SnBr2 (P-3m1), sheet, 1 layer
functional: HSE06+BSE
electron–hole binding energy of the lowest direct excitonic state: 1.003 eV
lowest bright exciton energy: 2.757 eV

n-butane (C<sub>4</sub>H<sub>10</sub>), pressurized to 1 GPa
functional: HSE06+BSE
electron–hole binding energy of the lowest direct excitonic state: 1.783 eV
lowest bright exciton energy: 7.588 eV
RI at 589 nm (incl. excitons): 1.650

LiMgTlF<sub>4</sub> (No. 107)
functional: HSE06+BSE
electron–hole binding energy of the lowest direct excitonic state: 1.067 eV
lowest bright exciton energy: 3.725 eV
RI at 589 nm (incl. excitons): 1.820

RbO<sub>2</sub>Cl (No. 63), +1.8% shear deformation between [001] and [100]
functional: HSE06+BSE
electron–hole binding energy of the lowest direct excitonic state: 3.399 eV
lowest bright exciton energy: 3.870 eV

Tl<sub>2</sub>H<sub>4</sub>AsPO<sub>8</sub> (No. 5)
functional: HSE06+BSE
electron–hole binding energy of the lowest direct excitonic state: 1.464 eV
lowest bright exciton energy: 4.228 eV
RI at 589 nm (incl. excitons): 1.936

NaClF (No. 139), +1.6% (110) biaxial strain
functional: HSE06+BSE
electron–hole binding energy of the lowest direct excitonic state: 3.045 eV

Ca<sub>3</sub>MgTe<sub>4</sub>O<sub>16</sub> (No. 5)
functional: HSE06+BSE
electron–hole binding energy of the lowest direct excitonic state: 0.813 eV
RI at 589 nm (incl. excitons): 1.979

BaSrPbF<sub>6</sub> (No. 44), +2% [100] uniaxial strain
functional: HSE06+BSE
electron–hole binding energy of the lowest direct excitonic state: 1.521 eV
lowest bright exciton energy: 5.160 eV
RI at 589 nm (incl. excitons): 1.715